DFT results

[r2SCAN meta-GGA] Cs4BaF6 (space group R-3c): energy offset between the first and second valence bands = 0.00 eV
[r2SCAN meta-GGA] Cu2AgNaCl4 (space group I-42m): energy offset between the first and second valence bands = 0.00 eV
[r2SCAN meta-GGA] InMgAgF6 (space group P4_2nm): energy offset between the first and second valence bands = 0.00 eV
[r2SCAN meta-GGA] Ca2AlTiSi2O9F (space group P-1): energy offset between the first and second valence bands = 0.01 eV
[r2SCAN+rVV10] In2SrSe2S2 (space group Cccm): energy offset between the first and second valence bands = 0.00 eV
[r2SCAN+rVV10] Hg3Ta2SO4F10 (space group Fdd2): energy offset between the first and second valence bands = 0.01 eV
[r2SCAN meta-GGA] CsRbMgSn (space group Amm2): energy offset between the first and second valence bands = 0.15 eV
[r2SCAN meta-GGA] C-type InP3O9 (space group Cc): energy offset between the first and second valence bands = 0.00 eV
[r2SCAN+rVV10] C10H11NO2 (space group P21): energy offset between the first and second valence bands = 0.00 eV
[r2SCAN+rVV10] BiPm2Cs3Se6 (space group C2/m): energy offset between the first and second valence bands = 0.05 eV
[r2SCAN+rVV10] Sm3CeRb3S8 (space group R-3m): energy offset between the first and second valence bands = 0.00 eV
[r2SCAN+rVV10] Al2GaRbCl8 (space group R-3): energy offset between the first and second valence bands = 0.89 eV
[r2SCAN+rVV10] In4CdAs4S (space group R3m): energy offset between the first and second valence bands = 0.00 eV
[r2SCAN+rVV10] YOBr (yttrium oxide bromide) (space group P4/nmm): energy offset between the first and second valence bands = 0.06 eV
[r2SCAN+rVV10] CsPH2Cl8 (space group P-1): energy offset between the first and second valence bands = 0.07 eV
[r2SCAN meta-GGA] Na5TbW4O16 (space group I41/a): energy offset between the first and second valence bands = 0.00 eV
[r2SCAN+rVV10] C14H12N2O4Pb (space group P-1): energy offset between the first and second valence bands = 0.01 eV
[r2SCAN meta-GGA] BaY2Mo4O16 (space group C2/c): energy offset between the first and second valence bands = 0.00 eV
[r2SCAN+rVV10] Cs2AcScTe4 (space group P2/m): energy offset between the first and second valence bands = 0.00 eV
[r2SCAN+rVV10] Cd2PbCs2Te4 (space group C2/m): energy offset between the first and second valence bands = 0.46 eV
[r2SCAN meta-GGA] TiSn4O10 (space group P-1): energy offset between the first and second valence bands = 0.05 eV
[r2SCAN meta-GGA] kiddcreekite (WSnCu6S8): energy offset between the first and second valence bands = 0.00 eV
[r2SCAN meta-GGA] Ga2Ca3P4 (space group Pnnm): energy offset between the first and second valence bands = 0.00 eV
[r2SCAN+rVV10] C14H11ClN2OS (space group P-1): energy offset between the first and second valence bands = 0.09 eV